GGA-PBE gives fluorite-type HgF2 a cell volume of 180.0 Å³ and a number of formula units Z of 4.

r²SCAN predicts that YbBe13 (Fm-3c) has a cell volume (112 atoms) of 1049 Å³ and a volume per atom of 9.370 Å³.